Computed values

According to r2SCAN with HSE06 band edges, interstitial Zn in Zn4B6O13 [I-43m] (in the growth that favours it most) (remark: further charges may be stable) has a formation energy with Fermi level at valence band top (charge +2) of -3.37 eV and a formation energy with Fermi level at valence band top (charge 0) of 3.49 eV.
At the r2SCAN+rVV10 with HSE06 band edges level, N on Se's site in Ag2GaAlSe4 [I-4] (in the growth that favours it most) (remark: further charges may be stable) shows a formation energy with Fermi level at valence band top (charge +1) of 3.70 eV and a formation energy with Fermi level at valence band top (charge -1) of 3.38 eV.
At the r2SCAN+rVV10 with HSE06 band edges level, a Cd vacancy in Cd2 P3 Sb1 Sn2 [C2, no. 5] (in the growth that favours it most) (remark: further charges may be stable) shows a formation energy with Fermi level at valence band top (charge +2) of 2.07 eV, a formation energy with Fermi level at valence band top (charge +1) of 1.80 eV, a formation energy with Fermi level at valence band top (charge 0) of 1.74 eV, a formation energy with Fermi level at valence band top (charge -1) of 2.59 eV and a formation energy with Fermi level at valence band top (charge -2) of 2.89 eV.
At the r2SCAN+rVV10 with HSE06 band edges level, Al at the Ge position in cristobalite-like germanium diselenide [I-42d, no. 122] (in the growth that favours it most) (remark: further charges may be stable) shows a formation energy with Fermi level at valence band top (charge +1) of 0.91 eV, a formation energy with Fermi level at valence band top (charge 0) of 0.84 eV and a formation energy with Fermi level at valence band top (charge -1) of 1.22 eV.
At the r2SCAN with HSE06 band edges level, a Sn antisite on the Zn site in As4 Be1 Sn2 Zn1 [I-4, no. 82] (in the growth that favours it most) (remark: further charges may be stable) shows a formation energy with Fermi level at valence band top (charge +2) of -0.29 eV and a formation energy with Fermi level at valence band top (charge +1) of 0.72 eV.
At the r2SCAN with HSE06 band edges level, a Bi vacancy in Bi2 O9 Sr4 [P2_1/c, no. 14] (site 2b at 0.5 0 0, in equilibrium with the phases into which the crystal would decompose) (remark: further charges may be stable) shows a formation energy with Fermi level at valence band top (charge +2) of 2.81 eV, a formation energy with Fermi level at valence band top (charge +1) of 4.07 eV, a formation energy with Fermi level at valence band top (charge 0) of 5.26 eV, a formation energy with Fermi level at valence band top (charge -1) of 6.70 eV and a formation energy with Fermi level at valence band top (charge -2) of 8.52 eV.
According to r2SCAN+rVV10 with HSE06 band edges, a Se antisite on the Hg site in Hg1 Se3 Zn2 [Cc, no. 9] (in the growth that favours it most) (remark: further charges may be stable) has a formation energy with Fermi level at valence band top (charge +2) of 1.17 eV, a formation energy with Fermi level at valence band top (charge +1) of 1.24 eV, a formation energy with Fermi level at valence band top (charge 0) of 1.63 eV, a formation energy with Fermi level at valence band top (charge -1) of 3.05 eV and a formation energy with Fermi level at valence band top (charge -2) of 4.37 eV.
According to r2SCAN+rVV10 with HSE06 band edges, an Ac antisite on the Rb site in Ac2 Bi1 Rb3 S6 [C2/m, no. 12] (site 4g at 0 0.33 0, in the growth that favours it most) (remark: further charges may be stable) has a formation energy with Fermi level at valence band top (charge +2) of -2.83 eV, a formation energy with Fermi level at valence band top (charge +1) of -0.43 eV and a formation energy with Fermi level at valence band top (charge 0) of 2.57 eV.
According to r2SCAN with HSE06 band edges, Fe on Li's site in NaLi3SiO4 [I41/a] (site 16f at 0.0 0.39 0.32, in the growth that favours it most) has a formation energy with Fermi level at valence band top (charge +3) of -3.86 eV, a formation energy with Fermi level at valence band top (charge +2) of -4.26 eV, a formation energy with Fermi level at valence band top (charge +1) of -2.21 eV, a formation energy with Fermi level at valence band top (charge 0) of 2.59 eV and a formation energy with Fermi level at valence band top (charge -1) of 8.72 eV.
According to r2SCAN+rVV10 with HSE06 band edges, P at the S position in In1 S3 Si1 [C2/m, no. 12] (site 4i at 0.31 0 0.11, in the growth that favours it most) has a formation energy with Fermi level at valence band top (charge +3) of -0.06 eV, a formation energy with Fermi level at valence band top (charge +2) of 0.44 eV, a formation energy with Fermi level at valence band top (charge +1) of 0.24 eV, a formation energy with Fermi level at valence band top (charge 0) of 1.07 eV and a formation energy with Fermi level at valence band top (charge -1) of 2.02 eV.
According to r2SCAN+rVV10 with HSE06 band edges, interstitial Sm in Br6 Na3 Sm1 [R-3, no. 148] (in the growth that favours it most) has a formation energy with Fermi level at valence band top (charge +3) of -9.10 eV, a formation energy with Fermi level at valence band top (charge 0) of 1.90 eV and a formation energy with Fermi level at valence band top (charge -1) of 7.16 eV.
At the r2SCAN with HSE06 band edges level, Nb on Hf's site in CuInHfS4 [Imma] (in the growth that favours it most) shows a formation energy with Fermi level at valence band top (charge +1) of -0.23 eV, a formation energy with Fermi level at valence band top (charge 0) of 0.65 eV, a formation energy with Fermi level at valence band top (charge -1) of 1.91 eV and a formation energy with Fermi level at valence band top (charge -2) of 3.58 eV.
According to r2SCAN+rVV10 with HSE06 band edges, Sb at the Ge position in Ag1 Cd1 Cu1 Ge1 Se4 [I-4, no. 82] (in the growth that favours it most) has a formation energy with Fermi level at valence band top (charge +1) of 0.47 eV, a formation energy with Fermi level at valence band top (charge 0) of 1.15 eV and a formation energy with Fermi level at valence band top (charge -1) of 2.22 eV.
According to r2SCAN with HSE06 band edges, interstitial Ge in Ca1 Ge2 O5 [Pbam, no. 55] (in the growth that favours it most) (remark: further charges may be stable) has a formation energy with Fermi level at valence band top (charge +4) of -6.62 eV, a formation energy with Fermi level at valence band top (charge +3) of -3.28 eV, a formation energy with Fermi level at valence band top (charge +1) of 2.44 eV and a formation energy with Fermi level at valence band top (charge 0) of 5.71 eV.
According to r2SCAN with HSE06 band edges, a S antisite on the Se site in B1 Cu1 S1 Se1 [Cc, no. 9] (in the growth that favours it most) has a formation energy with Fermi level at valence band top (charge 0) of -0.04 eV, a formation energy with Fermi level at valence band top (charge -1) of 2.85 eV and a formation energy with Fermi level at valence band top (charge -2) of 5.08 eV.
At the r2SCAN+rVV10 with HSE06 band edges level, an Ag vacancy in Ag1 In2 Sb1 Te2 [Cmc2_1, no. 36] (in the growth that favours it most) shows a formation energy with Fermi level at valence band top (charge +1) of 0.74 eV, a formation energy with Fermi level at valence band top (charge 0) of 0.48 eV and a formation energy with Fermi level at valence band top (charge -1) of 0.54 eV.